{"compound": "La2AgAu4Al3", "space_group": "P-4m2", "method": "r2SCAN", "remark": "metallic, and in good metals electrons carry most of the heat", "ratio of bulk to shear moduli (K/G)": 4.83, "longitudinal wave speed cL [km s⁻¹]": 3.58, "speed of sound (transverse waves) [km s⁻¹]": 1.44, "average speed of sound [km s⁻¹]": 1.63, "Debye temperature [K]": 175, "κL,min [W/mK]": 0.47}
{"compound": "CCl3F3Ge", "space_group": "C2/m", "system": "uniaxially strained by +2% along [100]", "method": "HSE06+D3", "computed band-gap energy [eV]": 6.5}
{"compound": "Ti2PtPdIn2", "space_group": "P-6m2", "system": "Ga substituting for In (next to 3 Pd, 2 Pt and 6 Ti), 1 in 12", "method": "r2SCAN", "substitution energy E_sub [eV]": -0.4}
{"compound": "PtAl6Si2", "space_group": "P-62m", "method": "r2SCAN", "Pt 5d orbital occupancy per atom": 9.0, "occupied Pt 5d band centre relative to EF [eV]": -5.39, "Al 3p orbital occupancy per atom": 1.9, "occupied Al 3p band centre relative to EF [eV]": -5.20, "Si 3p orbital occupancy per atom": 3.1, "occupied Si 3p band centre relative to EF [eV]": -4.14}
{"compound": "Ga2O(PO4)", "space_group": "P-1", "system": "300 K", "method": "r2SCAN", "lattice contribution to the thermal conductivity [W/mK]": 2.9, "monoisotopic lattice thermal conductivity [W/mK]": 2.9, "lattice contribution to the thermal conductivity with 100 nm grains [W/mK]": 2.4, "thermal diffusivity of the lattice [mm²/s]": 1.1, "volumetric specific heat at constant volume [MJ/(m³ K)]": 2.65, "heat-capacity-weighted anharmonic phonon linewidth as a percentage of frequency": 3.5}
{"compound": "Tl2CdSiSe4", "space_group": "I-42m", "method": "r2SCAN + SOC", "r2SCAN band gap with spin-orbit coupling [eV]": 0.85}
{"compound": "CsCuCl3", "space_group": "P6122", "method": "r2SCAN+U+rVV10", "E_hull [meV atom⁻¹]": 0.0, "density ρ [g/cm3]": 3.81}
{"compound": "Ni2VGa", "space_group": "I4/mmm", "method": "r2SCAN", "D(EF) [per eV per atom]": 0.54}
{"compound": "AuSb", "space_group": "Fm-3m", "method": "r2SCAN", "wavelength of the reflectance dip [nm]": 540, "dip reflectance [%]": 73}
{"compound": "Mg2Sn2AsP3", "space_group": "C2", "system": "600 K", "method": "r2SCAN+rVV10", "grain-interior phonon thermal conductivity parallel to a at 100 nm grain size [W/mK]": 3.5, "lattice thermal conductivity along the b axis within a single 100 nm grain [W/mK]": 3.1, "lattice thermal conductivity κL of an individual 100 nm crystallite along the c axis [W/mK]": 3.2}
{"compound": "BaY2Si3O10", "space_group": "P21/m", "system": "300 K", "method": "r2SCAN", "lattice contribution to the thermal conductivity [W/mK]": 3.1, "monoisotopic lattice thermal conductivity [W/mK]": 3.1, "lattice contribution to the thermal conductivity with 100 nm grains [W/mK]": 2.3, "thermal diffusivity of the lattice [mm²/s]": 1.5, "volumetric specific heat at constant volume [MJ/(m³ K)]": 2.10, "heat-capacity-weighted anharmonic phonon linewidth as a percentage of frequency": 1.8}
{"compound": "NH4V3O7", "space_group": "P-1", "method": "r2SCAN+U+rVV10", "C11 [GPa]": 228, "C12 [GPa]": 60.5, "C13 [GPa]": 50.6, "C22 [GPa]": 186, "C23 [GPa]": 46.4, "C33 [GPa]": 78.3}
{"compound": "AlGaN2(100) (Pmc21) [wurtzite (11-20)] deposited on BeTe(110) (F-43m)", "method": "r2SCAN+rVV10 with HSE06 band edges", "barrier height for holes going from AlGaN2 to BeTe [eV]": -1.82, "barrier height for electrons going from BeTe to AlGaN2 [eV]": 0.19}
{"compound": "BaCa2PdO5", "space_group": "Immm", "method": "r2SCAN", "onset of interband transitions [eV]": 1.10, "solar absorptance at zero transmittance [%]": 79, "visible light transmittance of a 10 nm film [%]": 85, "width of the photon-energy range with hyperbolic dispersion [eV]": 0.00, "average interband ε₂ between 800 and 2500 nm": 1.6}
{"compound": "LaPd2Sn", "space_group": "P63/mmc", "method": "r2SCAN", "wavelength of the reflectance dip [nm]": 520, "dip reflectance [%]": 33}
{"compound": "HgCdI4", "space_group": "I-4", "method": "LDA", "density ρ [g/cm3]": 6.10, "decomposition energy (negative if stable) [meV atom⁻¹]": 15}
{"compound": "Cu4SiP10", "space_group": "R3m", "method": "r2SCAN", "D(EF) [per eV per atom]": 0.039}
{"compound": "In2Ga2Al3As7", "space_group": "R3m", "method": "PBEsol", "bulk elastic modulus [GPa]": 66}
{"compound": "Pd6AuAl2", "space_group": "C2/m", "method": "r2SCAN", "electronic density of states N(EF) with SO coupling [per eV per atom]": 0.34}
{"compound": "La4Nb4W5O27", "space_group": "P4/mmm", "system": "wavelength: 633, thickness: 10", "method": "r2SCAN", "color coordinate a*": 11, "CIE b*": 38, "CIELAB chroma": 40, "total solar absorptance of a smooth, flat surface [%]": 56, "daylight transmittance at a film thickness of 10 nm [%]": 82, "hyperbolic bandwidth [eV]": 0.00}
{"compound": "Y2Mo3O12", "space_group": "Pba2", "system": "Mo-on-Y antisite, on the 4c site with fractional coordinates (0.19, 0.5, 0.47)", "method": "r2SCAN with HSE06 band edges", "zero-phonon line (ZPL) for electron capture at q = +2 [eV]": 3.03, "Franck–Condon shift for electron capture at charge +2 [eV]": 0.68, "mean phonon energy of the q → q − 1 electron-capture transition with q = +2 [meV]": 93, "Huang–Rhys factor (lower bound) for electron capture in the +2 charge state": 7.2, "classical electron capture barrier for charge state +2 [eV]": 2.05, "luminescence peak if a centre of charge +2 captures an electron radiatively [eV]": 2.35}
{"compound": "Ba3FeSb2O6", "space_group": "C2/m", "method": "r2SCAN+U", "bulk elastic modulus [GPa]": 77}
{"compound": "Mg3N2", "space_group": "Ia-3", "system": "Si incorporated on the N sublattice, position 8a, x/a = 0, y/b = 0, z/c = 0", "method": "HSE06", "remark": "further charges may be stable", "(+3/0) thermodynamic transition level above the valence band edge [eV]": 1.66, "(+3/0) thermodynamic transition level below the conduction band edge [eV]": 1.10, "(0/-1) thermodynamic transition level above the valence band edge [eV]": 2.03, "(0/-1) thermodynamic transition level below the conduction band edge [eV]": 0.72}
{"compound": "CaZr4Ir5", "space_group": "P4/mmm", "method": "r2SCAN", "electronic density of states N(EF) with SO coupling [per eV per atom]": 0.66, "cohesive energy with SOC [eV atom⁻¹]": 6.44}
{"compound": "CoSbP", "space_group": "Pbca", "method": "r2SCAN", "electron band mass [m_0]": 1.00}
{"compound": "SrThBr6", "space_group": "C2/m", "method": "r2SCAN+D3(BJ)", "remark": "without LO-TO splitting", "ω_max(Γ) [1/cm]": 190}
{"compound": "Zn2Hg2SSe2Te", "space_group": "Pmm2", "method": "r2SCAN", "E_f [eV atom⁻¹]": -0.5}
{"compound": "Pt(100)–1L SnSe2 interface", "method": "r2SCAN+rVV10", "remark": "the sheet didn't stay whole", "energy per unit area to separate the interface into unrelaxed slabs [J m-2]": 3.465, "height of the monolayer above the substrate surface [Å]": 1.862, "contact work function [eV]": 5.823, "vacuum level shift on adding the 2D layer [eV]": -0.583}
{"compound": "CaZn2Al2", "space_group": "P4/nmm", "method": "r2SCAN", "absorption cross section per particle volume (C_abs/V) for a small sphere immersed in water, 400 to 700 nm [μm²/μm³]": 13, "absorption cross section per particle volume (C_abs/V) for a small sphere immersed in water, 700 to 1350 nm [μm²/μm³]": 7.7}
{"compound": "V3WIr6", "space_group": "P21/m", "method": "r2SCAN", "D(EF) [per eV per atom]": 0.62}
{"compound": "Rb2PbTh2Te6", "space_group": "C2/m", "method": "r2SCAN+rVV10", "average Bader volume of Rb [Å3]": 30.8, "average Bader volume of Pb [Å3]": 28.1, "average Bader volume of Th [Å3]": 24.2, "average Bader volume of Te [Å3]": 51.4}
{"compound": "ZrRh3Zn2", "space_group": "P-3m1", "system": "(10-10) surface, 3.8 Å film", "method": "r2SCAN", "average distance from each atom to its closest neighbor [Å]": 2.490, "film thickness t from the outermost nuclear positions [Å]": 2.859, "shortest interatomic distance [Å]": 2.398}